{"formula": "Au1 Bi1 F8", "sg": "P2₁/m", "xc": "r2SCAN+rVV10", "gap slope with pressure [meV/GPa]": -95.4, "theoretical gap slope with log volume [eV]": 3.66, "theoretical least direct gap slope with log volume [eV]": 3.74, "hydrostatic bulk modulus [GPa]": 38.4}
{"formula": "β-FeP₄", "xc": "r2SCAN meta-GGA", "mean electron effective mass [electron masses]": 0.97}
{"formula": "Al2 Ge2 Sr3", "sg": "Immm", "xc": "HSE06+SOC", "undoped conductivity over relaxation time (300 K) [×10¹⁸ per Ω m s]": 130, "undoped conductivity over relaxation time (600 K) [×10¹⁸ per Ω m s]": 120, "undoped conductivity over relaxation time (900 K) [×10¹⁸ per Ω m s]": 120}
{"formula": "Pt3Sn2Ge2", "sg": "C2/m", "case": "119Sn Mössbauer spectrum", "xc": "r2SCAN meta-GGA", "isomer shift against CaSnO3 or SnO2 (Sn) [mm/s]": 2.09, "quadrupole splitting (Sn) [mm/s]": 0.40, "field gradient Vzz (Sn) [×10²¹ V/m²]": -4.86, "field gradient's asymmetry (Sn)": 0.00}
{"formula": "Am1 Ba2 Gd1 O6", "sg": "Fm3̄m", "xc": "r2SCAN meta-GGA", "energy above hull [meV/atom]": 0.0, "cohesive energy [eV/atom]": 5.88, "density [g/cm³]": 7.70, "formation energy with spin-orbit coupling [eV/atom]": -3.198}
{"formula": "tetragonal TlS", "sg": "I4/mcm", "case": "on the r2SCAN+rVV10 structure", "xc": "evGW0", "theoretical least direct gap [eV]": 1.90, "experiment": "TlS (α-NaFeO2 type, R-3m): optical gap 1.0 eV (normal conditions, approximate, optical absorption)"}
{"formula": "Pt1 Sr1 Ti1", "sg": "P4/nmm", "xc": "r2SCAN meta-GGA", "permittivity at 633 nm (ε1)": 2.0, "permittivity at 633 nm (ε2)": 14}
{"formula": "C4 Ru1 Sc3", "sg": "Immm", "xc": "r2SCAN meta-GGA", "nearest neighbours (C–C) [Å]": 1.42, "nearest neighbours (Ru–C) [Å]": 2.22, "nearest neighbours (Sc–C) [Å]": 2.35}
{"formula": "Mn1 O6 Ru1 Tl1", "sg": "P312", "xc": "r2SCAN meta-GGA", "mean Bader charge (Tl) [e]": 1.73, "mean Bader charge (Mn) [e]": 2.00, "mean Bader charge (Ru) [e]": 2.15, "mean Bader charge (O) [e]": -0.98}
{"formula": "N1 S1 Y2", "sg": "R3̄m", "xc": "r2SCAN meta-GGA", "net magnetic moment [μB per atom]": 0.00}
{"formula": "C8H6Br2Cl2CuN4", "sg": "P21/c", "xc": "HSE06 hybrid DFT", "theoretical band gap [eV]": 2.65}
{"formula": "NdMoO4Br", "sg": "P-1", "case": "Se on Br's site, site 2i at 0.24 0.03 0.48", "xc": "HSE06 hybrid DFT", "remark": "4f levels left out", "transition level above valence band (+2/+1) [eV]": 0.30, "transition level below conduction band (+2/+1) [eV]": 2.77, "transition level above valence band (+1/0) [eV]": 1.70, "transition level below conduction band (+1/0) [eV]": 1.37, "transition level above valence band (0/-1) [eV]": 1.93, "transition level below conduction band (0/-1) [eV]": 1.13}